Cu3Au-type Pt₃Cd, -1.6% biaxial strain in the (001) plane | DFT (LDA) | volume 15.2 Å³ per atom
Sr6ZrO8 (Fm-3m) | DFT-r2SCAN | volume 17.4 Å³ per atom
MgRh₂PdB (P4/mmm, tetragonal) | SCAN | volume 13.6 Å³ per atom
AgTaWO₆ (Ima2, orthorhombic) | r²SCAN+rVV10 | volume 15.3 Å³ per atom
CaBiN (Pmmn, orthorhombic) | DFT-HSE06 | volume 21.8 Å³ per atom
NaBaAsS₃ (P3̄, trigonal) | r²SCAN+D3 | volume 25.9 Å³ per atom
PaNpZr₂N₄ (P2/m, monoclinic) | DFT-r2SCAN | volume 13.5 Å³ per atom
BaCoSn₃ (I4mm, tetragonal) | SevenNet-l3i5 (machine-learned potential) | volume 26.2 Å³ per atom
LuAuIn (P6̄2m, hexagonal) | DFT-r2SCAN | volume 21.8 Å³ per atom
V₂Ru₃Cu (P4/mmm, tetragonal) | AM05 | volume 12.9 Å³ per atom
Lu₂TeSeH₂ (P6̄m2, hexagonal) | PET-OMat-S (machine-learned potential) | volume 17.0 Å³ per atom
BaAlCu2 (R3m) | WC | volume 22.4 Å³ per atom
Co₉ZnGa₂ (P4/mmm, tetragonal), -4.5% biaxial strain in the (001) plane | CHGNet 0.3.0 (machine-learned potential) | volume 11.1 Å³ per atom
Hg₃Zn₃S₂Te₄ (P3m1, trigonal) | DFT-PBEsol | volume 28.1 Å³ per atom
PdHgF₆ (R3̄, rhombohedral) | SevenNet-l3i5+D3(BJ) (machine-learned potential) | volume 14.3 Å³ per atom
CrSiTe4 (C2/m) | r²SCAN+rVV10 | volume 26.5 Å³ per atom